Calculated properties

Within PBEsol, PbZn₃Se₃Te (space group Pmm2, No. 25) is found to have a lowest optical phonon at the zone centre (negative if imaginary) of 15.41 cm⁻¹.

Antimony-121 Mössbauer spectra of Ag₅SbSe₅ (space group C2/m, No. 12) was studied in r2SCAN, where its isomer shift against InSb (Sb) equals -4.99 mm/s, its quadrupole coupling (Sb) equals -2.12 mm/s, its field gradient Vzz (Sb) equals 4.84 ×10²¹ V/m² and its field gradient's asymmetry (Sb) equals 0.85.

Within r2SCAN, NbVW₄ (space group P4/mmm, No. 123) is found to have an interband ε2 (3 eV) of 21 and an interband ε2 (5 eV) of 23.

Within r2SCAN+rVV10, SrBiAlS₄ (space group P2₁/m, No. 11) is found to have a field gradient Vzz (Sr) of -3.83 ×10²¹ V/m², a field gradient's asymmetry (Sr) of 0.63, a quadrupole coupling size (Sr) of 28.3 MHz, a highest NQR line (Sr) of 4.56 MHz, a field gradient Vzz (Bi) of 29.6 ×10²¹ V/m² and a field gradient's asymmetry (Bi) of 0.28.

Gd3NiSi2 (space group Pnma) was studied in r2SCAN, where its electrons per atom (filled shells, Si 3p) equals 3.2 and its band centre from the Fermi level (filled shells, Si 3p) equals -2.00 eV.

CaZr4O9 (space group C2/m) was studied in r2SCAN, where its electrons per atom (filled shells, Zr 4d) equals 1.7, its band centre from the valence band top (filled shells, Zr 4d) equals -3.11 eV, its electrons per atom (filled shells, O 2p) equals 5.0 and its band centre from the valence band top (filled shells, O 2p) equals -2.09 eV.

Within r2SCAN, Ba₂IrGa₇ (space group P4̄m2, No. 115) is found to have a field gradient Vzz (Ba) of 0.68 ×10²¹ V/m², a quadrupole coupling size (Ba) of 3.87 MHz and a highest NQR line (Ba) of 1.94 MHz.

Within LDA, Al (space group Im-3m) (at 5 GPa) is found to have a density of states within about 0.2 eV of the Fermi level of 0.401 states/eV per atom and a mean Fermi velocity of 16.09 10⁵ m/s.

Interstitial H in ScPSe3S (space group P-1) was studied in HSE06, where its transition level above valence band (+1/-1) equals 1.42 eV and its transition level below conduction band (+1/-1) equals 0.58 eV.

Magnesium on the indium site (Mg_In) in ordered In₁.₅Ga₀.₅O₃ (space group R3̄, No. 148) (defect formation energy minimized over growth conditions) was studied in r2SCAN with HSE06 band edges (remark: further charges may be stable), where its formation energy with Fermi level in mid gap equals 1.65 eV.

Tl₃ScNp₂Te₆ (space group C2/m, No. 12) was studied in r2SCAN+rVV10, where its volume equals 34.2 Å³ per atom.

Within PBEsol, PbGeSi₄ (space group Cm, No. 8) (remark: doubtful: it relaxed to a cell whose proportions differ from the given one's by over 8%) is found to have a highest zone-centre vibration of the computed cell of 491.8 cm⁻¹.

Within HSE06 + spin-orbit coupling, p-type carriers in Y₃BiO₇ (space group Cmcm, No. 63) is found to have a Seebeck coefficient at 600 K (doping 1e+18 per cm³) of 684 μV/K, a Seebeck coefficient at 600 K (doping 1e+19 per cm³) of 486 μV/K, a Seebeck coefficient at 600 K (doping 1e+20 per cm³) of 292 μV/K and a Seebeck coefficient at 600 K (doping 1e+21 per cm³) of 121 μV/K.

Within r2SCAN+U shifted to the HSE06 gap, NaCrF₄ (space group P2₁/c, No. 14) is found to have a refractive index at long wavelengths of 1.48, an electronic permittivity of 2.18, a refractive index at 589 nm of 1.49, a birefringence at long wavelengths of 0.040, a birefringence at 589 nm of 0.041 and a Abbe number of 61.

Ru₂RhPt (space group P4mm, No. 99) was studied in r2SCAN, where its colour CIELAB (L*) equals 91, its colour CIELAB (a*) equals 0.00, its colour CIELAB (b*) equals 2 and its colour CIELAB (C*) equals 2.

Within r2SCAN, NbSb (space group Cmcm) is found to have a permittivity at 633 nm (ε1) of 6.3 and a permittivity at 633 nm (ε2) of 23.

Within r2SCAN, ScSbO₄ (space group Cmmm, No. 65) (T = 600 K) is found to have a lattice thermal conductivity (a) of 14 W/(m K), a lattice thermal conductivity (b) of 9.2 W/(m K) and a lattice thermal conductivity (c) of 23 W/(m K).

the (0 0 1) BiIn₃S₆ surface (space group C2/m, No. 12) was studied in r2SCAN+rVV10, where its surface semilocal ionisation energy equals 6.54 eV and its surface semilocal electron affinity equals 5.14 eV.

Within r2SCAN, Ti₄BeN₂ (space group Cmcm, No. 63) is found to have a shear modulus of 142 GPa and a Young's modulus of 343 GPa.

Within r2SCAN, ordered CdTe₀.₇₅Se₀.₂₅ (space group P4̄3m, No. 215) (-0.8% biaxial strain parallel to (001)) is found to have a density of 5.661 g/cm³, a mean distance to the nearest neighbour of 2.741 Å, a shortest distance from Se to its first shell of neighbours of 2.691 Å, a longest distance from Se to its first shell of neighbours of 2.691 Å and a strain normal to the (001) plane of 1.091 %.

MoRh₈ (space group P6̄m2, No. 187) was studied in r2SCAN, where its magnetic moment equals 0.00 μB per atom.

La₆Cu₂Zn (space group Immm, No. 71) was studied in r2SCAN, where its resistivity times mean free path along worst axis equals 32.6 ×10⁻¹⁶ Ω m².

Within r2SCAN+SOC, Cu₂ZnI₄ (space group P4̄2m, No. 111) is found to have a formation energy of -0.53 eV per atom.

Within r2SCAN+U shifted to the HSE06 gap, RaVF6 (space group C2/m) is found to have an onset of direct absorption at 1 per μm of 3.39 eV, a calculated onset above band gap of 0.15 eV, an onset of direct absorption at 10 per μm of 6.21 eV, a direct absorption at 589 nm of 0.00 per μm and an efficiency of an ideal solar cell 0.5 μm thick by direct absorption of 0.6 %.